First-principles data

La2Rh2In [P4/mbm]; r2SCAN; density 8.50 g/cm³; cohesive energy 5.01 eV/atom; states at Fermi level 0.56 per eV per atom
Heusler LuNi2Sn [Fm-3m]; PBE; density 10.37 g/cm³; energy above competing phases 28 meV/atom; cohesive energy 4.70 eV/atom; states at Fermi level 0.65 per eV per atom
zinc thioaluminate [R-3m]; r2SCAN; density 2.85 g/cm³; energy above competing phases 106 meV/atom; cohesive energy 4.02 eV/atom [lab value: ZnAl2S4 (P63mc): density = 2.6 g/cm³]
NaAuO2 [Cmcm]; r2SCAN+rVV10; density 7.38 g/cm³; cohesive energy 3.52 eV/atom
Ba1 O5 Pd1 Ru1 [Cmcm]; r2SCAN; density 6.43 g/cm³; cohesive energy 4.86 eV/atom; states at Fermi level 0.117 per eV per atom
Al1 Cu2 Ga1 Se4 [I-4]; r2SCAN+rVV10; density 5.23 g/cm³; energy above competing phases 0 meV/atom; cohesive energy 3.88 eV/atom
Cu2 La1 Si2 [I4/mmm]; r2SCAN+rVV10; density 6.34 g/cm³; cohesive energy 5.05 eV/atom; states at Fermi level 0.278 per eV per atom
NpOsPt [R3m]; PBE; density 18.70 g/cm³; energy above competing phases 29 meV/atom; cohesive energy 6.66 eV/atom; states at Fermi level 2.18 per eV per atom
Al1 Cr1 F6 K2 [Fm-3m]; r2SCAN+U; density 3.19 g/cm³; energy above competing phases 177 meV/atom
Bi1 In1 Se3 [R3m]; r2SCAN+rVV10; density 6.85 g/cm³; energy above competing phases 4 meV/atom; cohesive energy 3.21 eV/atom
Cu1 Mn1 Ti2 [Fm-3m]; r2SCAN; density 6.57 g/cm³; cohesive energy 4.19 eV/atom; states at Fermi level 0.88 per eV per atom
Li1 Mn1 Ni1 O4 [P2/m]; r2SCAN+U; density 4.50 g/cm³
Cs2 Cu1 O2 [Ibam]; r2SCAN+rVV10; density 5.45 g/cm³; energy above competing phases 157 meV/atom; cohesive energy 3.34 eV/atom
In1 Li1 Mg2 [F-43m], no spin; r2SCAN; density 3.42 g/cm³; cohesive energy 2.03 eV/atom; states at Fermi level 0.281 per eV per atom
Co1 Li2 O4 Rh1 [P2/m]; PBEsol; density 5.77 g/cm³
Au3 Ba1 [Pm-3m]; PBE; density 11.96 g/cm³; energy above competing phases 328 meV/atom; cohesive energy 3.04 eV/atom; states at Fermi level 0.47 per eV per atom
GdSF [P4/nmm]; r2SCAN+rVV10; density 6.94 g/cm³; energy above competing phases -49 meV/atom; cohesive energy 6.11 eV/atom [lab value: density = 6.85 g/cm³ (tetragonal PbFCl type, X-ray density)]
NbVMoO8 [P1]; r2SCAN+U; density 4.11 g/cm³; energy above competing phases 46 meV/atom
C2 N2 O2 Zn1 [C2/m]; r2SCAN+rVV10; density 2.97 g/cm³; energy above competing phases 191 meV/atom; cohesive energy 5.25 eV/atom
Ag1 Pb1 Sm1 [P63mc]; PBE; density 9.86 g/cm³; states at Fermi level 0.16 per eV per atom
C38 P7 Sr14 [P-3]; r2SCAN; density 3.50 g/cm³; cohesive energy 6.15 eV/atom; states at Fermi level 0.18 per eV per atom
Ag2 P4 Rb1 [I4/mmm]; r2SCAN; density 4.45 g/cm³; energy above competing phases 78 meV/atom; cohesive energy 3.05 eV/atom; states at Fermi level 0.22 per eV per atom
F4 Hg1 Rb2 [I4/mmm]; r2SCAN; density 5.15 g/cm³; cohesive energy 3.16 eV/atom
Ba4 Nb10 O25 [I-4]; r2SCAN; density 6.17 g/cm³; energy above competing phases 68 meV/atom; cohesive energy 6.63 eV/atom; states at Fermi level 0.19 per eV per atom
Al3 Li4 Si4 Y3 [Immm]; PBE; density 3.22 g/cm³; energy above competing phases 48 meV/atom; cohesive energy 3.85 eV/atom; states at Fermi level 0.37 per eV per atom
Cl1 F3 Li2 [C2/m]; r2SCAN+rVV10; density 2.73 g/cm³; energy above competing phases 101 meV/atom; cohesive energy 3.42 eV/atom
Ca1 Li2 [P6/mmm]; r2SCAN; density 1.01 g/cm³; energy above competing phases 69 meV/atom; cohesive energy 1.70 eV/atom; states at Fermi level 0.64 per eV per atom
As1 Ga2 Ir3 Nb3 [I-4m2]; r2SCAN; density 10.97 g/cm³; energy above competing phases 33 meV/atom; cohesive energy 6.10 eV/atom; states at Fermi level 0.79 per eV per atom
AsF5 [P63/mmc]; rev-vdW-DF2; density 3.10 g/cm³; energy above competing phases -195 meV/atom
Sr3Lu2O2F8 [C2/m]; r2SCAN; density 5.96 g/cm³; cohesive energy 5.94 eV/atom
Au2 Rh1 Zn2 [I4/mmm]; r2SCAN; density 13.88 g/cm³; cohesive energy 3.36 eV/atom; states at Fermi level 0.23 per eV per atom
Ba5Hf5Ge2S19 [P21]; r2SCAN+rVV10; density 5.23 g/cm³; cohesive energy 5.39 eV/atom